Simulation summary

compound & space group & system & theory & result & lab value \\
\hline
LaRu$_2$Sn$_2$Y & Cm, #8 & - & r2SCAN & minimum La–Ru interatomic distance 2.56 angstrom; minimum Ru–Sn interatomic distance 2.64 angstrom; minimum Y–Ru interatomic distance 2.66 angstrom & - \\
LaYO$_3$ (lanthanum yttrium oxide) & R$\bar{3}$, #148 & at 9 GPa & HSE06 & theoretical band-gap energy 5.56 eV & - \\
Au$_2$Pd$_2$Sc$_3$ & C2/m, #12 & - & r2SCAN & unscreened Drude ħω_p 3.35 eV; smallest principal Drude plasma energy ħω_p 2.98 eV; lowest plasmon energy 11.59 eV; LSPR quality factor −ε′/ε″ (λ = 633 nm) 0.04; solar absorptance α$_s$ (opaque) 46 %; luminous transmittance of a 10 nm thick film 37 % & - \\
CrF3 & Fd-3m & - & r2SCAN+U & m*$_{DOS}$ (electrons) 12 mₑ; conduction band effective density of states N$_c$ at 300 K 1e+21 cm⁻³; energy difference from the first conduction band to the next with the same spin 0.00 eV; valence-band hole effective mass 34 mₑ; hole density-of-states effective mass 14 mₑ; valence band effective density of states N$_v$ at 300 K 1.3e+21 cm⁻³ & - \\
C10H12I8N2Te & C2/c & - & r2SCAN+rVV10 & carbon 2p occupation number per atom 2.6; occupied C 2p band centre relative to the VBM -5.55 eV; hydrogen 1s occupation number per atom 0.6; occupied H 1s band centre relative to the VBM -6.61 eV; nitrogen 2p occupation number per atom 2.8; occupied N 2p band centre relative to the VBM -7.00 eV & - \\
YRhAg & P63/mmc & - & r2SCAN & Im ε$_{inter}$ at ħω = 0.5 eV 44; Im ε$_{inter}$ at ħω = 0.75 eV 34; Im ε$_{inter}$ at ħω = 1 eV 17; Im ε$_{inter}$ at ħω = 1.25 eV 16; Im ε$_{inter}$ at ħω = 1.5 eV 17; Im ε$_{inter}$ at ħω = 2 eV 22 & - \\
rhombohedral lanthanum oxyfluoride & - & - & r2SCAN & convex hull distance ΔE$_{hull}$ 0.0 meV atom⁻¹; cohesive energy per atom 6.71 eV per atom; mass per unit volume 6.04 g/cm^3 & LaOF (phase not stated): density 6.02 g/cm³ \\
ordered W$_{0.1875}$Mo$_{0.8125}$ & Amm2, #38 & - & r2SCAN & magnetic moment per atom 0.00 μB per atom & - \\
Mo$_2$PdRh & P4/mmm, #123 & - & r2SCAN & volume 14.7 Å^3/atom & - \\
Mg$_2$Pd$_9$Ti & P4/mmm, #123 & - & r2SCAN & σ$_{abs}$/V for a small spherical nanoparticle in water at λ = 400–700 nm 13 μm²/μm³; σ$_{abs}$/V for a small spherical nanoparticle in water at λ = 700–1350 nm 4.3 μm²/μm³ & - \\
Cr$_8$CuFe$_2$NiS$_{16}$ & R3m, #160 & - & r2SCAN & copper 3d occupation number per atom 9.7; occupied Cu 3d band centre relative to the VBM -1.99 eV; nickel 3d occupation number per atom 8.6; occupied Ni 3d band centre relative to the VBM -1.98 eV; iron 3d occupation number per atom 6.2; occupied Fe 3d band centre relative to the VBM -4.26 eV & - \\
C$_{17}$H$_{14}$O & P$\bar{1}$, #2 & - & r2SCAN+rVV10 & energy offset between the first and second valence bands 0.22 eV & - \\